1. YZn6Sb in No. 123: DFT (PBEsol) unit-cell volume 146.4 Å³, number of atoms in the cell 8
2. Na2O in No. 224: DFT (PBEsol) unit-cell volume 125.4 Å³, number of atoms in the cell 6
3. KBeAlF6 in No. 5: r2SCAN+rVV10 unit-cell volume (18 atoms) 233.3 Å³, volume per atom 12.96 Å³
4. MgZnCdHgSe4 in No. 82: PET-OMat-S (machine-learned potential) unit-cell volume (16 atoms) 443.0 Å³
5. SO2 in Pmc21: PET-OMat-S+D3(BJ) (machine-learned potential) unit-cell volume 170.4 Å³, number of formula units Z 4, volume per atom 14.20 Å³
6. Mg2Ir4InGe3 in No. 115: PET-OMat-S (machine-learned potential) unit-cell volume (10 atoms) 181.2 Å³
7. Na4Sn2Se3STe2 in No. 1: hybrid DFT (HSE06) unit-cell volume 411.8 Å³, number of formula units Z 1
8. Li12OsMo5O24 in P1: hybrid DFT (HSE06) unit-cell volume (42 atoms) 562.0 Å³, volume per atom 13.38 Å³
9. Bi3AsSe3 in R3m: DFT (r2SCAN) unit-cell volume (hexagonal axes) 623.9 Å³, number of atoms in the cell 21
10. MgGeN2 in No. 160: PET-OMat-S (machine-learned potential) unit-cell volume (hexagonal axes) 147.8 Å³, number of atoms in the cell 12
11. ScBiH2ClI3 in No. 156: MACE-MPA-0+D3(BJ) (machine-learned potential) unit-cell volume (16 atoms) 369.8 Å³, volume per atom 23.11 Å³
12. SnGeTe2 in No. 43: DFT (r2SCAN) unit-cell volume 982.2 Å³, number of formula units Z 8